{"compound": "Ba2ZrSnO6", "space_group": "Fm-3m", "method": "r²SCAN", "modulus of rigidity [GPa]": 99.4, "modulus of elasticity in tension [GPa]": 248, "Poisson's coefficient ν": 0.25, "density [g/cm^3]": 6.67, "bulk modulus [GPa]": 162, "elastic anisotropy (universal index)": 0.01}
{"compound": "orthorhombic ZrGe2(010)/cubic KF(100) interface", "method": "r2SCAN+rVV10 with HSE06 band edges", "remark": "this method failed a lab check: a barrier's change between two metals on one substrate", "Schottky barrier height for electrons [eV]": 0.947, "Schottky barrier height for holes [eV]": 7.45}
{"compound": "tetragonal MgTa4Ir5", "space_group": "P4/mmm", "method": "r²SCAN", "Ta 5d contribution to N(EF) in states per eV per Ta atom": 1.07, "Ir 5d contribution to N(EF) in states per eV per Ir atom": 0.46}
{"compound": "Sr4CuAg3", "space_group": "Pmm2", "method": "r²SCAN", "remark": "metallic, and in good metals electrons carry most of the heat", "B/G ratio": 2.01, "compressional wave velocity [km s⁻¹]": 3.17, "transverse elastic wave velocity vt [km s⁻¹]": 1.73, "mean sound speed [km s⁻¹]": 1.93, "ΘD [K]": 184, "minimum lattice thermal conductivity [W/(m K)]": 0.38}